Computed values

t-CPPD (Ca₂P₂O₇·2H₂O), at 300 K by DFT (r2SCAN) → frequency below which heat is carried (50%) 58 cm-1, frequency below which heat is carried (90%) 165 cm-1
Sc-Ni-Sn compound Sc₂NiSn in P2₁/m, No. 11 by DFT (r2SCAN) → elastic constant (C11) 159 GPa, elastic constant (C12) 75.5 GPa, elastic constant (C13) 55.4 GPa, elastic constant (C22) 157 GPa, elastic constant (C23) 81.1 GPa, elastic constant (C33) 94.4 GPa
L12 Ni₃Ge in Pm3̄m, No. 221, (110) surface by DFT (r2SCAN) → work function 4.69 eV
Ba-In compound Ba₅In in C2/m, No. 12 by DFT (r2SCAN) → magnetic moment 0.00 μB per atom
glassy O₆₆.₆₇Zr₃₃.₃₃, Sr on the Zr site, mean over sites, Fermi level at the valence band's top, against fcc Sr and ω-Zr by DFT (r2SCAN) (remark: the same calculation in HSE06 failed its lab check; a learned potential made the glass) → formation energy (charge 0) 5.66 eV, formation energy (charge -1) 6.84 eV, formation energy (charge -2) 7.37 eV
magnesium iridium oxide Mg₃IrO₆ in R3, No. 146 by DFT (r2SCAN) → shear modulus 82 GPa, Young's modulus 210 GPa
BaCo₄Sb₂O₁₂ in I4/m, No. 87, at 600 K by r2SCAN+U → lattice thermal conductivity 5.6 W/(m K), isotopically pure lattice thermal conductivity 5.6 W/(m K), lattice thermal conductivity in 100 nm grains 4.3 W/(m K), lattice thermal diffusivity 1.7 mm²/s, isochoric heat capacity 3.33 MJ/(m³ K), heat capacity weighted anharmonic linewidth percent of frequency 1.4
Ca-Rh-Bi compound CaRhBi₂ in P4/nmm, No. 129, wavelength: 633, thickness: 10 by PBEsol, from the optical spectrum → plasma energy of the free electrons 5.13 eV
silver zinc tin sulfide (Ag₂ZnSnS₄) in I4̄2m, No. 121, Sb on the Sn site, in the growth that favours it most by r2SCAN with HSE06 band edges → formation energy with Fermi level at valence band top (charge +1) 0.10 eV, formation energy with Fermi level at valence band top (charge 0) 0.89 eV, formation energy with Fermi level at valence band top (charge -1) 2.10 eV
In-Sn-Bi compound InSn₂Bi in Fm3̄m, No. 225 by r2SCAN+rVV10 → interband ε2 (3 eV) 8.0, interband ε2 (5 eV) 2.4
Ti3NbRu in R3m by PET-OMat-S (machine-learned potential) → transverse speed of sound in a polycrystal 2.691 km/s, elastic Debye temperature 355.0 K
C5H4N2O7U in P21/c by r2SCAN+rVV10 → elastic constant (C11) 43.5 GPa, elastic constant (C12) 31.5 GPa, elastic constant (C13) 31.3 GPa, elastic constant (C22) 112 GPa, elastic constant (C23) 29.5 GPa, elastic constant (C33) 34.7 GPa
cesium silver rhodium chloride Cs₂AgRhCl₆ in P3̄m1, No. 164, -1% biaxial strain in the (10-10) plane by mTASK → calculated band gap 1.93 eV
Ca₆SiGeO₂ in Imm2, No. 44, at 2 GPa by SevenNet-l3i5 (machine-learned potential) → lowest optical phonon at the zone centre (negative if imaginary) -25.65 cm⁻¹
Mn-Ni-Pd compound MnNi₂Pd in P4/mmm, No. 123 by DFT (r2SCAN) → resistivity times mean free path along worst axis 10.2 ×10⁻¹⁶ Ω m², spin polarisation of current 53 %
BaYS2 in R-3m by r2SCAN+rVV10 → states at the Fermi level 0.36 per eV per atom
MgHg3Te4 in P-43m, interstitial H, in the growth that favours it most by r2SCAN+rVV10 with HSE06 band edges → formation energy with Fermi level at valence band top (charge +1) 1.09 eV, formation energy with Fermi level at valence band top (charge 0) 1.85 eV, formation energy with Fermi level at valence band top (charge -1) 2.96 eV
D8m pentamolybdenum trisilicide by r2SCAN+rVV10 → density 8.28 g/cm³, energy above competing phases -26 meV/atom, cohesive energy 5.97 eV/atom, states at Fermi level 0.49 per eV per atom; vs experiment: density = 8.24 g/cm³ (tetragonal)
Zn2InGa8 in Cm by DFT (r2SCAN) → electrons per atom (filled shells, Zn 3d) 9.9, band centre from the Fermi level (filled shells, Zn 3d) -7.91 eV, electrons per atom (filled shells, In 5s) 1.3, band centre from the Fermi level (filled shells, In 5s) -4.56 eV, electrons per atom (filled shells, In 5p) 1.6, band centre from the Fermi level (filled shells, In 5p) -3.93 eV
RbPdF3 in Pm-3m by hybrid DFT (HSE06) → calculated band gap 3.61 eV
rubidium tungsten bromide Rb₂WBr₆ in C2/m, No. 12, (201̄) surface, RbBr₃-terminated, with W beneath by r2SCAN+U+rVV10 → moment within spheres of topmost atoms (W) 1.39 μB
tetragonal strontium molybdate, Co on the Mo site, 25% Co by DFT (PBEsol) → net spin moment of the cell 1 μB, largest spin moment on one atom 0.495 μB
Mg-In compound Mg₇In in P6̄m2, No. 187 by DFT (PBEsol) → volume 22.4 Å³ per atom
LiMn₃S₄F₂ in P3̄m1, No. 164, -2% uniaxial strain along [11-20] by PBEsol+SOC → density of states within about 0.2 eV of the Fermi level 0.378 states/eV per atom, largest spin moment on one atom 4.140 μB, largest orbital moment on one atom, in size 0.002 μB
amorphous As47Te53 by r2SCAN+rVV10 (remark: a learned potential made the glass; its conductivities tend to be high) → Cahill-Pohl minimum thermal conductivity at 300 K 0.25 W/(m K), Cahill-Pohl minimum thermal conductivity at high temperature 0.25 W/(m K), longitudinal speed of sound 2.21 km/s, transverse speed of sound 1.20 km/s
Nb-Mn-Al compound Nb₆MnAl in Pm3̄, No. 200 by DFT (r2SCAN) → formation energy -0.14 eV per atom
Zr-Ag-Au compound ZrAgAu in I4mm, No. 107 by DFT (r2SCAN) → formation energy -0.36 eV per atom
CuC₁₀N₂H₆I₄Cl₂ in P1̄, No. 2 by r2SCAN+rVV10 → magnetic moment 0.04 μB per atom
CuSiP₂ in I4̄2d, No. 122 by DFT (r2SCAN) → unscreened plasma energy of free electrons 3.93 eV, least unscreened plasma energy over polarisations 3.80 eV, lowest plasmon 1.98 eV, width of clear window above plasmon 0.00 eV, plasmonic quality −ε1/ε2 at 633 nm 0.14, sunlight absorbed by an opaque piece 55 %
Fe₃Ge₂O₈ in P2₁/c, No. 14 by r2SCAN+U → elastic constant (C11) 217 GPa, elastic constant (C12) 89.1 GPa, elastic constant (C13) 93.8 GPa, elastic constant (C22) 237 GPa, elastic constant (C23) 117 GPa, elastic constant (C33) 222 GPa
Nb₂OTe₄Cl₁₀ in P1̄, No. 2 by hybrid DFT (HSE06) → calculated least direct gap 1.62 eV, calculated band gap with spin-orbit coupling 1.52 eV, calculated least direct gap with spin-orbit coupling 1.67 eV
La-Au-Ag compound LaAu₄Ag₂ in I4/mmm, No. 139 by DFT (PBEsol) → lowest optical phonon at the zone centre (negative if imaginary) 51.06 cm⁻¹, resistivity from phonons at 300 K (in the basal plane) 23.30 μΩ cm, resistivity from phonons at 300 K (along c) 24.91 μΩ cm, electron-phonon coupling constant λ 0.404, electrons' mean free path at 300 K 6.521 nm